First-principles data

[r²SCAN] orthorhombic CaSn4 (Cmcm, #63): real part of the dielectric function at 633 nm = -23, optical dielectric constant (imaginary part, 633 nm) = 21
[r²SCAN] monoclinic VFeP (P21/m, #11): shortest Fe–P bond length = 2.17 Å, shortest V–P bond length = 2.40 Å
[r²SCAN+rVV10] C12H10N2O4S (P-1): electric field gradient Vzz at S = 6.31 ×10²¹ V/m², η of the EFG at S = 0.09, magnitude of CQ(S) = 10.6 MHz, highest-frequency S NQR line = 5.30 MHz
[r²SCAN] monoclinic Y4RhIn (C2/c, #15): shortest Y–Rh bond length = 2.81 Å, shortest Y–In bond length = 3.20 Å
[r²SCAN] monoclinic Gd2SCl4 (C2/c, #15): net spin moment = 0.00 μ_B/atom
[r²SCAN+rVV10] tetragonal RbPbI2F (P4/mmm, #123): distance to the convex hull = 101 meV/atom, crystal binding energy relative to isolated atoms = 3.14 eV atom⁻¹, theoretical density = 4.92 g/cm^3, heat of formation with spin-orbit effects included = -1.536 eV atom⁻¹
[mBEEF] monoclinic Bi2Se3(100) surface (P21/m, #11), 7.2 Å slab: E_vac − E_CBM = 4.57 eV
[r²SCAN+rVV10] trigonal PuBrCl (P3m1, #156): unscreened plasma frequency = 0.61 eV, r.m.s. Fermi speed = 1.00 ×10⁵ m/s, ρ0 × λ = 213 ×10⁻¹⁶ Ω m², lowest Drude plasma frequency = 0.29 eV, plasma frequency along the direction where it is highest = 0.71 eV, ρλ product along the best axis = 155 ×10⁻¹⁶ Ω m²
[r²SCAN+rVV10] Au(001)/fluorite-type BaF2(111): interface spacing = 2.59 Å
[r²SCAN+rVV10] monoclinic GeTe2 (P21/c, #14): bulk elastic modulus = 16 GPa
[r²SCAN+rVV10] Ru2Si(010) on top of Cu(100): work of separation W_sep = 3.93 J m-2, minimum distance across the interface d_min = 2.50 Å, contact potential Vc = 0.322 eV
[GGA-PBEsol] Ta2Nb5 (I4/mmm), +1% biaxial strain in the (001) plane: average volume per atom = 17.7 Å^3/atom
[r²SCAN] monoclinic TbHo3S6 (P21/m, #11): formation energy per atom = -2.41 eV atom⁻¹
[r²SCAN] tetragonal Nd2MgGe2 (P4/mbm, #127): dNN(Ge–Ge) = 2.53 Å, shortest Mg–Ge bond length = 2.98 Å, shortest Nd–Ge bond length = 3.06 Å
[r²SCAN+rVV10 shifted to the HSE06 gap] monoclinic Yb(NO3)3 (P21/c, #14): energy at which direct absorption first reaches 1 per micrometre = 4.12 eV, calculated absorption edge offset above Eg = 0.02 eV, energy at which direct absorption first reaches 10 per micrometre = 4.39 eV, linear absorption coefficient (direct transitions, 589 nm) = 0.00 per μm, maximum theoretical PV efficiency for a 0.5-micrometer-thick absorber (direct absorption only) = 0.0 %
[PBEsol+D3(BJ)] trigonal As2Se3 (P-3m1, #164): arithmetic mean of the Voigt and Reuss shear moduli = 28.06 GPa, E_Hill = 73.00 GPa, elastic stiffness c11 = 120.0 GPa, elastic stiffness c12 = 42.34 GPa, elastic stiffness c13 = 36.34 GPa [experimental value: As2Se3 (amorphous): shear modulus 6.87 GPa (glass, listed for glass transition range); As2Se3 (amorphous, glass): Young's modulus 18.3 GPa]
[r²SCAN] orthorhombic RuCuZn3 (Cmcm, #63), 99Ru Mössbauer spectrum: δIS (Ru, rel. to Ru metal) = -0.60 mm/s, Ru quadrupole coupling constant = 0.01 mm/s
[r²SCAN] MoFe3Au3ZnSn (P4mm): energy above the lowest-energy combination of other phases = 62 meV/atom
[r²SCAN] InP, element: P: average P 2p3/2 screening shift = 0.31 eV
[r²SCAN+rVV10] tetragonal La5AlTe4 (I4/m, #87): shortest La–Al bond length = 3.13 Å, shortest La–Te bond length = 3.23 Å
[r²SCAN] tetragonal Rh2MnGa (P4/mmm, #123): electric field gradient Vzz at Rh = -1.69 ×10²¹ V/m², η of the EFG at Rh = 0.87, electric field gradient Vzz at Mn = 1.02 ×10²¹ V/m², η of the EFG at Mn = 0.95, magnitude of CQ(Mn) = 8.12 MHz, highest-frequency Mn NQR line = 2.16 MHz
[r²SCAN's bands fitted to HSE06's (with spin-orbit coupling)] tetragonal Hg2Cd2ZnTe5 (I-4m2, #119): band-gap energy of the bands employed, from HSE06 with spin-orbit coupling (SOC) = 0.60 eV
[r²SCAN with HSE06 band edges] orthorhombic Ag2ZnSiS4 (Pmn21, #31), silicon-site aluminum: number of unpaired electrons (q = 0) = 1, number of unpaired electrons (q = -1) = 0.00
[r²SCAN+rVV10] Pb2ZrTiO6(110) [perovskite (100)] on top of InGaP2(001) [zincblende (100)]: minimum distance across the interface d_min = 2.15 Å